Calculated properties

Cu4 Ni1 Pt3 Sc4 Sn4 [P-43m, No. 215] | PBEsol | D(E) averaged from about 0.4 eV below to about 0.4 eV above E_F 0.364 states/eV per atom